LaGdN2 (space group R-3m, rhombohedral); r2SCAN meta-GGA; net magnetic moment 0.00 μB/atom
Cd3Sb2O8 (space group I4_1/a, tetragonal); r2SCAN meta-GGA; net magnetic moment 0.00 μB/atom
CsRbV2Br8 (space group R-3, rhombohedral); r2SCAN+U+rVV10; net magnetic moment 0.33 μB/atom
KLuO2 (space group R-3m, rhombohedral); r2SCAN+rVV10; net magnetic moment 0.00 μB/atom